Calculated properties

Bi4Ti3O12 (Cc) was studied in DFT-r2SCAN, where its bismuth 6s occupation number per atom equals 1.8, its VBM-referenced center of mass of the occupied Bi 6s partial DOS equals -8.17 eV, its bismuth 6p occupation number per atom equals 1.3, its VBM-referenced center of mass of the occupied Bi 6p partial DOS equals -3.76 eV, its titanium 3d occupation number per atom equals 2.0 and its VBM-referenced center of mass of the occupied Ti 3d partial DOS equals -3.25 eV.
Within DFT-r2SCAN, Ba3SrIr2O9 (No. 15) is found to have a theoretical smallest valence-to-conduction band separation at the same k-point of 0.14 eV.
Within r2SCAN+D3(BJ), silicon monosulfide (No. 36) is found to have a V/N of 22.1 Å³/atom.
A random substitutional alloy of CaSrO (Ca fraction 0.492) (No. 225) was studied in DFT-r2SCAN, where its energy of mixing equals 32.2 meV/atom, its interaction parameter Ω equals 0.257 eV per shared site, its density equals 4.29 g/cm^3 and its relative excess volume V^E/V_Vegard equals 0.5 %.
Within r2SCAN shifted to the HSE06 gap with spin–orbit coupling, MgTe (Fm-3m) is found to have an absorption coefficient at 589 nm from direct transitions of 0.00 per μm and an ideal solar conversion efficiency of a 0.5 micron thick PV cell without phonon-assisted absorption of 1.0 %.
Within DFT-HSE06, Al7NP6 (R3m) is found to have a theoretical minimum direct band gap of 1.526 eV.
La6GeS5 (No. 12) was studied in r2SCAN+rVV10, where its density of states at the Fermi level equals 0.42 per eV per atom.
Within DFT-r2SCAN, a random alloy of Zr0.938V0.062O2 (P21/c) is found to have a V/N of 11.7 Å³/atom.
Within r2SCAN+rVV10, Fr2HgI2Cl2 (No. 11) is found to have a V_zz(Cl) of 9.66 ×10²¹ V/m², an electric field gradient asymmetry η at the chlorine nucleus of 0.05, a magnitude of the Cl quadrupole coupling constant of 19.1 MHz and a frequency of the uppermost Cl NQR line of 9.54 MHz.
V2WMo2 (No. 166) was studied in DFT-r2SCAN, where its K_0 equals 252 GPa.
Within r2SCAN+U and HSE06, Ni9O10 (No. 2) is found to have a static dielectric constant κ of 12.1.
La4IrPt (C2/c) was studied in DFT-r2SCAN, where its density of states at the Fermi level equals 1.00 per eV per atom.
CaAl2C2 (No. 164) (at 2 GPa) was studied in M06-SX, where its theoretical band gap equals 1.74 eV.
Tl14Mn2O9 (P3) was studied in PBE+U, where its V/N equals 26.0 Å³/atom.
Within DFT-r2SCAN, orthorhombic strontium bismuth tantalate (No. 36) is found to have a dominant Raman mode frequency of 188 1/cm, an integrated intensity of the strongest Raman line as a percentage of the total of 7, a Raman efficiency dS/dΩ of the most intense line of 130 ×10⁻⁹ per cm per sr, a total Raman scattering efficiency S of 1800 ×10⁻⁹ per cm per sr and an average electronic dielectric constant of 5.18. When SrBi2Ta2O9 (Cmc21) is measured, the electronic permittivity is 5.3.
Within DFT-r2SCAN, an isolated Cu solute atom in Hf5Si4 (No. 92) is found to have an enthalpy of solution of Cu of 0.88 eV, an enthalpy of dissolution per Cu atom at saturation of 1.17 eV, a change in supercell volume due to one Cu atom of 1.2 Å³ and a solution enthalpy difference (at saturation minus from the element) of 0.28 eV.
Within DFT-r2SCAN, Pb7Mn2Si6O21 (No. 148) is found to have a K_0 of 54 GPa.
Ga3Al2P4Sb (Imm2) (+4.5% biaxial strain in the (001) plane, other dimensions held) was studied in DFT-HSE06, where its theoretical minimum direct band gap equals 1.391 eV, its strain energy equals 47.12 meV/atom and its half-trace of the in-plane stress tensor (compression negative) equals 6.988 GPa.
Within r2SCAN shifted to the HSE06 gap, K2PbSc2O6 (No. 12) is found to have a direct absorption edge (α = 1 μm⁻¹) of 3.97 eV, a theoretical optical absorption onset relative to E_g of 0.13 eV, a direct absorption edge (α = 10 μm⁻¹) of 4.17 eV, an absorption coefficient at 589 nm from direct transitions of 0.00 per μm and an ideal solar conversion efficiency of a 0.5 micron thick PV cell without phonon-assisted absorption of 0.0 %.
ZrNb3Mn4Si4 (No. 6) (double counting: fixed, bands: r2scan, kelvin: 600) was studied in r2SCAN+DMFT at 600 K with a fixed double counting, where its magnetic-ion share of the DMFT DOS at the gap edge where that share is smaller (0 if gapless or if a wide band sets the gap) equals 0.00 %.
Li4FeCr3O8 (No. 12) was studied in r2SCAN+U, where its DOS effective mass m_d* of the conduction band equals 41 m0, its effective density of states in the conduction band at 300 K equals 6.5e+21 cm⁻³, its CB1–CB2 separation within the CBM spin channel equals 0.00 eV, its hole mass equals 13 m0, its density of states effective mass of holes equals 9.9 m0 and its VB effective density of states at 300 K equals 7.8e+20 cm⁻³.
an Y2FeGa6(111) slab (No. 225) (film thickness 19.8 Å) was studied in DFT-HSE06, where its theoretical band gap equals 0.00 eV.
MnNi4Si (No. 12) was studied in DFT-r2SCAN, where its V_zz(Mn) equals -2.34 ×10²¹ V/m², its electric field gradient asymmetry η at the manganese nucleus equals 0.53, its magnitude of the Mn quadrupole coupling constant equals 18.7 MHz, its frequency of the uppermost Mn NQR line equals 5.35 MHz, its V_zz(Si) equals -0.52 ×10²¹ V/m² and its electric field gradient asymmetry η at the silicon nucleus equals 0.17.
Within DFT-r2SCAN, HfRuIn5 (No. 123) is found to have an indium 5p occupation number per atom of 2.0 and an E_F-referenced center of mass of the occupied In 5p partial DOS of -3.77 eV.